* Ca₂Ag₃AuGe₂S₈ (space group P2, no. 3): r2SCAN meta-GGA volume of the conventional unit cell (16 atoms) 355.1 Å³